Computed values

formula & symmetry & method & result \\
\hline
Os$_2$TiGe & Fm$\bar{3}$m & r2SCAN & volume of the conventional unit cell (Z = 4) 225.3 Å³; volume per atom 14.08 Å³ \\
ScCoGeH & P4/nmm & r2SCAN & volume of the conventional unit cell 96.88 Å³; number of formula units Z 2 \\